Computed values

r²SCAN+rVV10 run on ZnAs2O4 [P21/c], (001) surface finished: surface electron affinity at the semilocal level = 2.21 eV, surface ionisation potential from a semi-local functional = 6.17 eV